Computed values

MACE-MPA-0 (machine-learned potential) gives strontium hafnium titanium oxide (Sr2HfTiO6) (C2/m) a conventional cell volume (20 atoms) of 261.6 Å³.